Formula; Space group; Theory; Result
Ga2Al2N3As; P3m1; PET-MAD-S 1.6 (machine-learned potential); "unit cell volume 105.3 Å³; number of formula units Z 1"
orthorhombic Ti₁₃B₁₂; Cmmm, #65; r2SCAN; "conventional cell volume 571.0 Å³; number of atoms in the cell 50"
tetragonal PbSiP₂; I4̄2d, #122; PET-MAD-S 1.6 (machine-learned potential); "unit cell volume 366.3 Å³; number of formula units Z 4"
tetragonal Cs₂MgSiO₄; I4̄, #82; r2SCAN; cell volume V (16 atoms) 277.1 Å³
YPd6Sb4; P-6m2; r2SCAN; "unit cell volume 214.1 Å³; number of atoms in the cell 11; volume per atom 19.46 Å³"
rhombohedral Hf₂GaN; R3̄m, #166; r2SCAN; "cell volume (hexagonal axes, Z = 3) 184.4 Å³; volume per atom 15.37 Å³"
cubic CsSrWNbO₆; F4̄3m, #216; r2SCAN; "unit cell volume 532.6 Å³; number of formula units Z 4"
trigonal Mg₂YLu₂In; P3m1, #156; PBEsol; conventional cell volume (6 atoms) 149.1 Å³
hexagonal TaWGe; P6̄2m, #189; PET-MAD-S 1.6 (machine-learned potential); "volume of the unit cell 143.4 Å³; number of atoms in the cell 9"
HfCoNiIn; F-43m; HSE12s; volume of the conventional unit cell (Z = 4) 251.1 Å³
monoclinic InGaO₃; Cm, #8; PBEsol; volume of the unit cell (Z = 4) 298.4 Å³
cubic ordered AlAs₀.₂₅P₀.₇₅; P4̄3m, #215; RPBE; "cell volume V 175.3 Å³; number of atoms in the cell 8"